| Crystal | Symmetry | System | Functional | Remark | Result |
|---|---|---|---|---|---|
| cubic LaAuO3 | Pm-3m | - | MS-PBEl | - | density of electronic states g(E) within roughly 0.2 eV on either side of the Fermi level 0.149 states/eV per atom |
| tetragonal LaRhAuGa2 | P4/nmm | - | HSEsol | - | density of electronic states g(E) within roughly 0.2 eV on either side of the Fermi level 0.543 states/eV per atom |
| monoclinic Y6C2NTe3 | C2/m | (010) facet, 11.3 Å slab | DFT-HSE06 | - | density of electronic states g(E) within roughly 0.2 eV on either side of the Fermi level 0.341 states/eV per atom |
| Pt2ZnSi2 | C2/m | - | DFT-HSE06 | - | density of electronic states g(E) within roughly 0.2 eV on either side of the Fermi level 0.228 states/eV per atom; Voigt–Reuss–Hill shear modulus 68.44 GPa; E_VRH 179.9 GPa; ν (Hill average) 0.314; longitudinal acoustic velocity (polycrystalline average) 4.877 km s⁻¹; speed of sound (shear waves, polycrystal) 2.539 km s⁻¹ |
| hexagonal HfPo | P6_3/mmc | - | DFT-PBEsol | doubtful: the average over energy may be far from the value at the Fermi level itself, and can even change the other way | density of electronic states g(E) within roughly 0.2 eV on either side of the Fermi level 0.478 states/eV per atom |
| tetragonal Ba2InO4 | I4/mmm | (001) facet, 6.6 Å slab | DFT-r2SCAN | - | density of electronic states g(E) within roughly 0.2 eV on either side of the Fermi level 1.215 states/eV per atom |
| monoclinic Pd5Se | C2/m | (010) facet, 6.5 Å slab | r²SCAN+D3(BJ) | - | density of electronic states g(E) within roughly 0.2 eV on either side of the Fermi level 0.796 states/eV per atom |
| tetragonal TaMoN | P4/nmm | - | optPBE-vdW | - | density of electronic states g(E) within roughly 0.2 eV on either side of the Fermi level 0.278 states/eV per atom |
| trigonal Ga2B2N3P | P3m1 | - | DFT-HSE06 | - | density of electronic states g(E) within roughly 0.2 eV on either side of the Fermi level 0.117 states/eV per atom |
| cubic Fe2CoGe | F-43m | - | r²SCAN+SOC | - | density of electronic states g(E) within roughly 0.2 eV on either side of the Fermi level 0.662 states/eV per atom; highest spin moment of any atom 2.814 μ_B; largest single-atom μ_orb (magnitude) 0.046 μ_B |
| Ta3W2Mo3 | Imm2 | - | N12 | - | density of electronic states g(E) within roughly 0.2 eV on either side of the Fermi level 0.552 states/eV per atom |
| monoclinic RhCo3Ni2Al6 | C2/m | (001) facet, 12.2 Å slab | HSEsol | - | density of electronic states g(E) within roughly 0.2 eV on either side of the Fermi level 0.225 states/eV per atom; degree of spin polarisation around EF 9.93 %; highest spin moment of any atom 1.589 μ_B |
| monoclinic HfSnS2Se2 | P2/m | - | vdW-DF2 | - | density of electronic states g(E) within roughly 0.2 eV on either side of the Fermi level 0.271 states/eV per atom |
| tetragonal Ag8In | I4/mmm | - | DFT-PBEsol | doubtful | density of electronic states g(E) within roughly 0.2 eV on either side of the Fermi level 0.299 states/eV per atom |
| Mo5Cu2 | C2/m | - | optB88-vdW | - | density of electronic states g(E) within roughly 0.2 eV on either side of the Fermi level 0.739 states/eV per atom |
| orthorhombic HfFeGa2 | Cmcm | - | DFT-r2SCAN | - | density of electronic states g(E) within roughly 0.2 eV on either side of the Fermi level 0.411 states/eV per atom; degree of spin polarisation around EF -49.50 %; highest spin moment of any atom 2.106 μ_B |
| monoclinic Pd2Te2SeS | Pm | - | DFT-HSE06 | - | density of electronic states g(E) within roughly 0.2 eV on either side of the Fermi level 0.290 states/eV per atom |
| cubic Pb3GeO | Pm-3m | in the Pb3SiO lattice | DFT-HSE06 | - | density of electronic states g(E) within roughly 0.2 eV on either side of the Fermi level 0.173 states/eV per atom |
| Rh3Ni | I4/mmm | (100) surface, 7.4 Å film | DFT-PBEsol | - | density of electronic states g(E) within roughly 0.2 eV on either side of the Fermi level 1.988 states/eV per atom; highest spin moment of any atom 0.001 μ_B |
| cubic TiRuRhB | F-43m | - | DFT-PBEsol | - | density of electronic states g(E) within roughly 0.2 eV on either side of the Fermi level 0.124 states/eV per atom; Voigt–Reuss–Hill shear modulus 94.01 GPa; E_VRH 252.9 GPa; c11 448.1 GPa; c12 184.1 GPa; c44 74.71 GPa |
| MoW7 | P4/mmm | - | DFT (LDA) | - | density of electronic states g(E) within roughly 0.2 eV on either side of the Fermi level 0.530 states/eV per atom |
| hexagonal MoIr2 | P6/mmm | in the MoNi2 lattice | DFT-HSE06 | - | density of electronic states g(E) within roughly 0.2 eV on either side of the Fermi level 0.459 states/eV per atom |
| cubic Nd3InN | Pm-3m | - | LDA+U | - | density of electronic states g(E) within roughly 0.2 eV on either side of the Fermi level 0.435 states/eV per atom; degree of spin polarisation around EF -6.61 %; highest spin moment of any atom 2.930 μ_B |
| TiTe2 | R-3m | - | DFT (LDA) | - | density of electronic states g(E) within roughly 0.2 eV on either side of the Fermi level 0.522 states/eV per atom; average vF 3.957 10⁵ m/s |